crystal & space group & theory & result \\
\hline
Sc2BiY5O12 & P1 & SevenNet-0 (machine-learned potential) & volume of the unit cell 295.1 Å³; number of atoms in the cell 20 \\
Al4In3P7 & R3m & r²SCAN & cell volume (hexagonal axes, Z = 3) 952.0 Å³ \\
Ni4Pt3Co & C2/m & PBEsol & cell volume V 199.0 Å³; number of atoms in the cell 16 \\
Zn5S3Se2 & R3m & SevenNet-l3i5 (machine-learned potential) & unit cell volume (hexagonal axes, 30 atoms) 648.2 Å³ \\
Rb12GaGe4TaS18 & Cm & r²SCAN+rVV10 & volume of the conventional unit cell (Z = 2) 2186 Å³ \\
PbInO2Cl & P4mm & r²SCAN+rVV10 & cell volume V (5 atoms) 100.9 Å³; volume per atom 20.18 Å³ \\
Ge2BiAsTe5 & Cm & SG4 & unit cell volume 515.1 Å³; number of atoms in the cell 18; volume per atom 28.61 Å³ \\
Al6Zn2YP8 & P3m1 & r²SCAN & unit-cell volume (Z = 1) 339.0 Å³ \\
Sc5PtNi4 & P4/mmm & r²SCAN+rVV10 & cell volume (10 atoms) 158.7 Å³; volume per atom 15.87 Å³ \\
beta-HgS & F-43m & PBEsol & unit cell volume (Z = 4) 204.2 Å³; volume per atom 25.53 Å³ \\
TiO2 & P63/mmc & MACE-MPA-0+D3(BJ) (machine-learned potential) & cell volume 296.2 Å³; number of atoms in the cell 12 \\
PbSn4S2Te3 & I4mm & PET-MAD-S 1.6 (machine-learned potential) & volume of the unit cell 612.7 Å³; number of atoms in the cell 20 \\
CmFe2AsN & Cmcm & r²SCAN & cell volume V (20 atoms) 294.0 Å³ \\
NiO & R-3m & r²SCAN & cell volume (hexagonal axes) 54.11 Å³; number of formula units Z 3 \\
GaCuS2 & P3m1 & BLYP & cell volume V (Z = 1) 76.19 Å³ \\
Pb2MgS2Se & I4/mmm & LDA & conventional cell volume (Z = 2) 280.2 Å³ \\
HfGeS4 & Pnma & HSEsol & volume of the unit cell 661.0 Å³; number of formula units Z 4 \\
Mg4HgSe2Te3 & R3m & r²SCAN & unit cell volume (hexagonal axes, 30 atoms) 933.2 Å³; volume per atom 31.11 Å³ \\
Li3PTe4 & I-42m & LDA & cell volume 436.7 Å³; number of atoms in the cell 16; volume per atom 27.29 Å³ \\
Fe4MnCoO8 & C2/m & r²SCAN+U & unit cell volume (Z = 2) 301.3 Å³ \\
Ga4In4As7P & Pm & PBE & unit cell volume 418.2 Å³; number of formula units Z 1; volume per atom 26.14 Å³ \\
InAu4Mg & Cmmm & r²SCAN & conventional cell volume (12 atoms) 219.5 Å³ \\
Ga7N2P5 & R3m & PBEsol & unit cell volume (hexagonal axes, Z = 3) 735.4 Å³ \\
IrTiGe & Pnma & r²SCAN & cell volume (Z = 4) 182.8 Å³ \\
MnKP & P4/nmm & r²SCAN+rVV10 & volume of the unit cell (Z = 2) 133.7 Å³ \\
NbPtSi & P63mc & r²SCAN & unit-cell volume 93.20 Å³; number of formula units Z 2 \\
SnFeY3 & Pm-3m & PET-OMat-S (machine-learned potential) & volume of the unit cell (5 atoms) 133.3 Å³ \\
NbSiC2 & P3m1 & CHGNet 0.3.0 (machine-learned potential) & cell volume 147.3 Å³; number of atoms in the cell 12 \\
HfMoS2Te2 & P-6m2 & rev-vdW-DF2 & unit-cell volume 143.3 Å³; number of formula units Z 1 \\
SiGe5N8 & I-4 & LDA & conventional cell volume (28 atoms) 297.6 Å³ \\
YCaSbS & R3m & PBEsol & cell volume V (hexagonal axes, 12 atoms) 307.8 Å³ \\
AlInCd4Mg12Tl2Se18 & Pm & SCAN & volume of the unit cell 1028 Å³; number of formula units Z 1 \\